Simulation summary

compound; space group; functional; calculated HISS band gap [eV]; calculated Eg^dir − Eg (HISS) [eV]
ZnBe3Te4; P-43m; HISS; 2.98; 0.00